Crystal, Space group, System, Theory, Remark, Result
V2GaB, "P63/mmc, No. 194", -, PET-OMAD-S (machine-learned potential), -, elastic constant C44 132.9 GPa; Poisson's ratio (Hill average) 0.209; longitudinal speed of sound in a polycrystal 6.931 km/s; transverse speed of sound in a polycrystal 4.204 km/s; elastic Debye temperature 600.5 K
Sr6Sb3O2, I4/mmm, -, r2SCAN+rVV10, -, net magnetic moment 0.00 μB/atom
Cs3Pr2PmS6, "C2/m, No. 12", Zr substitutional on Pm, r2SCAN+rVV10 with HSE06 band edges, further charges may be stable; 4f levels left out, transition level above valence band (+1/0) 2.64 eV; transition level below conduction band (+1/0) 0.36 eV
V2Pt2S6TeSe, "Cm, No. 8", -, PBEsol+DMFT, -, largest lasting moment of a d shell in the paramagnet 0.996 μB; largest instantaneous moment of a d shell 1.980 μB; mass enhancement of the quasiparticles 2.185
Rb2BiMoO4(PO4), "Ibca, No. 73", "(001)-oriented surface, top layer 2 O, then Mo, from the bulk band edges", DFT (r2SCAN), -, surface electron affinity 2.50 eV
Cs2PtC2, P-3m1, "interstitial H, in the growth that favours it most", r2SCAN with HSE06 band edges, -, formation energy with Fermi level at valence band top (charge +1) 0.82 eV; formation energy with Fermi level at valence band top (charge 0) 1.33 eV; formation energy with Fermi level at valence band top (charge -1) 2.65 eV
Sr2SnIrO6, P21/c, -, DFT (r2SCAN), -, mean spins with what they induce (Ir) 1 μB
PdPt9Sb2, "P4/mmm, No. 123", -, DFT (r2SCAN), -, colour CIELAB (L*) 82; colour CIELAB (a*) 1; colour CIELAB (b*) -1; colour CIELAB (C*) 1